First-principles data

compound; space group; functional; result
La₃RhO₇; Cmcm; r2SCAN; "minimum Rh–O interatomic distance 1.96 angstrom; minimum La–O interatomic distance 2.32 angstrom"
RhPSe; Pmn2₁; r2SCAN; "minimum P–Se interatomic distance 2.33 angstrom; minimum Rh–P interatomic distance 2.34 angstrom"
OsCl₄; Cmmm; r²SCAN+rVV10; minimum Os–Cl interatomic distance 2.26 angstrom
CsBiHgTe₃; Cmcm; r²SCAN+rVV10; "minimum Hg–Te interatomic distance 2.81 angstrom; minimum Bi–Te interatomic distance 3.14 angstrom; minimum Cs–Te interatomic distance 3.84 angstrom"
SrSc(BO₃)₂; R3̄; r2SCAN; "minimum B–O interatomic distance 1.37 angstrom; minimum Sc–O interatomic distance 2.10 angstrom; minimum Sr–O interatomic distance 2.56 angstrom"
LaAuAl₃; I4mm; r2SCAN; "minimum Au–Al interatomic distance 2.51 angstrom; minimum La–Al interatomic distance 3.24 angstrom"
Mg₃AgGa₁₂; P4/mmm; r2SCAN; "minimum Ag–Ga interatomic distance 2.90 angstrom; NN Ga–Ga separation 2.90 angstrom; minimum Mg–Ga interatomic distance 2.93 angstrom"
Hg(ClO4)2·6H2O; P-3m1; r²SCAN+rVV10; "minimum H–O interatomic distance 0.97 angstrom; minimum Cl–O interatomic distance 1.45 angstrom; minimum Hg–O interatomic distance 2.35 angstrom"
Cr2IrC; P63/mmc; r2SCAN; "minimum Cr–C interatomic distance 1.98 angstrom; minimum Cr–Ir interatomic distance 2.67 angstrom"
MnNi₆Pt₁₂; R3̄; r2SCAN; "minimum Ni–Pt interatomic distance 2.62 angstrom; minimum Mn–Pt interatomic distance 2.73 angstrom"
Li₂CuHgF₈; C2/m; r2SCAN; "minimum Cu–F interatomic distance 1.78 angstrom; minimum Li–F interatomic distance 1.93 angstrom; minimum Hg–F interatomic distance 2.04 angstrom"
K₃Pm₂DyS₆; C2/m; r²SCAN+rVV10; "minimum Dy–S interatomic distance 2.77 angstrom; minimum Pm–S interatomic distance 2.83 angstrom; minimum K–S interatomic distance 3.16 angstrom"